First-principles data

Q: What does r²SCAN give for CaCoPtGe₂ in I-4m2, no. 119?
A: The cell volume V is 176.7 Å³ and the number of atoms in the cell is 10.

Q: What does GGA-PBEsol give for TiPd₂Zn in Fm-3m, no. 225?
A: The cell volume V (Z = 4) is 231.0 Å³ and the volume per atom is 14.44 Å³.

Task: estimate the vdW-DF-cx result for As2S3 in R-3m.
Answer: cell volume V (hexagonal axes) 300.0 Å³ and number of atoms in the cell 15

Task: estimate the r²SCAN result for KNbN₂ in I-42d, no. 122.
Answer: cell volume V 292.6 Å³ and number of atoms in the cell 16

Q: What does GGA-PBE give for Al₃GaO₆ in R3, no. 146?
A: The cell volume V (hexagonal axes) is 272.3 Å³ and the number of formula units Z is 3.

Q: What does MACE-MPA-0 (machine-learned potential) give for palmierite-type Ba₃Nb₂O₈?
A: The cell volume V (hexagonal axes, 39 atoms) is 716.3 Å³.

Q: What does GGA-PBEsol give for wurtzite CdSe in P63mc?
A: The cell volume V (4 atoms) is 112.5 Å³.

Task: estimate the PET-MAD-S 1.6 (machine-learned potential) result for Mg2ZnCd3Se3Te3 in Cm.
Answer: cell volume V (Z = 2) 721.4 Å³ and volume per atom 30.06 Å³

Task: estimate the r²SCAN result for Sm₄PdO₇ in C2/m, no. 12.
Answer: cell volume V 338.4 Å³ and number of formula units Z 2

Task: estimate the r²SCAN result for TiO₂ in C2/m, no. 12.
Answer: cell volume V (Z = 28) 1060 Å³ and volume per atom 12.62 Å³

Task: estimate the r²SCAN result for Be3CdSe4 in P-43m.
Answer: cell volume V (Z = 1) 159.6 Å³

Task: estimate the GGA-PBE result for ZrMn₆Ge₆ in P6/mmm, no. 191.
Answer: cell volume V 184.9 Å³ and number of formula units Z 1

Q: What does optB88-vdW give for GdPd in Cmcm, no. 63?
A: The cell volume V (8 atoms) is 184.0 Å³ and the volume per atom is 23.00 Å³.

Q: What does PET-OMat-S (machine-learned potential) give for HfTiMoN₃ in P3m1, no. 156?
A: The cell volume V (Z = 1) is 63.13 Å³ and the volume per atom is 10.52 Å³.

Q: What does r²SCAN give for Hf₅Sb₃ in P6₃/mcm, no. 193?
A: The cell volume V is 345.6 Å³ and the number of atoms in the cell is 16.

Q: What does r²SCAN give for AgCrO₃F in C2/m, no. 12?
A: The cell volume V (24 atoms) is 353.0 Å³.